Calculated properties

Formula; Space group; Method; Remark; Result
CaAgRhF6 (calcium silver rhodium fluoride); P42nm; r2SCAN meta-GGA; has imaginary modes; "maximum imaginary frequency in the phonon spectrum (given as negative) -26 1/cm; high-frequency edge of the phonon DOS 561 1/cm; maximum ω_LO(Γ) 561 1/cm"
PdTaF6 (palladium tantalum fluoride); I4/mmm; r2SCAN meta-GGA; has imaginary modes; "maximum imaginary frequency in the phonon spectrum (given as negative) -39 1/cm; high-frequency edge of the phonon DOS 696 1/cm"